First-principles data

Calculations on electron transport in tetragonal SnAlCuSe<sub>4</sub> in I-4 with r²SCAN + spin-orbit coupling (remark: The undoped crystal's own electrons and holes change the coefficient by 10 μV/K or more up to 10¹⁸ per cm³ at 900 K, and the second set's often at heavier doping and lower temperature too. Those values hang on the gap, and on giving electrons and holes the same relaxation time. r2SCAN usually makes a gap too narrow. HSE06 gives these bands a gap of 1.52 eV) yield a Seebeck coefficient at 900 K (doping 1e+18 per cm³) of -510 μV/K, a Seebeck coefficient at 900 K (doping 1e+19 per cm³) of -373 μV/K, a Seebeck coefficient at 900 K (doping 1e+20 per cm³) of -221 μV/K and a Seebeck coefficient at 900 K (doping 1e+21 per cm³) of -106 μV/K.

Calculations on hole transport in tetragonal In<sub>2</sub>CuAgS<sub>4</sub> in I-42m with HSE06 + spin-orbit coupling yield a Seebeck coefficient at 900 K (doping 1e+18 per cm³) of 714 μV/K, a Seebeck coefficient at 900 K (doping 1e+19 per cm³) of 536 μV/K, a Seebeck coefficient at 900 K (doping 1e+20 per cm³) of 340 μV/K and a Seebeck coefficient at 900 K (doping 1e+21 per cm³) of 163 μV/K.

Calculations on electron transport in orthorhombic ZnCa<sub>2</sub>Sb<sub>2</sub> in Cmc2<sub>1</sub> with r²SCAN + spin-orbit coupling (remark: The undoped crystal's own electrons and holes change the coefficient by 10 μV/K or more up to 10¹⁸ per cm³ at 600 K and up to 10¹⁹ at 900 K, and the second set's often at heavier doping and lower temperature too. Those values hang on the gap, and on giving electrons and holes the same relaxation time. r2SCAN usually makes a gap too narrow. HSE06 gives these bands a gap of 0.49 eV) yield a Seebeck coefficient at 900 K (doping 1e+18 per cm³) of -74 μV/K, a Seebeck coefficient at 900 K (doping 1e+19 per cm³) of -232 μV/K and a Seebeck coefficient at 900 K (doping 1e+20 per cm³) of -159 μV/K.

Calculations on hole transport in suredaite (SnPbS<sub>3</sub>) with r²SCAN + spin-orbit coupling (remark: The undoped crystal's own electrons and holes change the coefficient by 10 μV/K or more up to 10¹⁸ per cm³ at 900 K, and the second set's often at heavier doping and lower temperature too. Those values hang on the gap, and on giving electrons and holes the same relaxation time. r2SCAN usually makes a gap too narrow. HSE06 gives these bands a gap of 1.56 eV) yield a Seebeck coefficient at 900 K (doping 1e+18 per cm³) of 610 μV/K, a Seebeck coefficient at 900 K (doping 1e+19 per cm³) of 448 μV/K, a Seebeck coefficient at 900 K (doping 1e+20 per cm³) of 252 μV/K and a Seebeck coefficient at 900 K (doping 1e+21 per cm³) of 74 μV/K.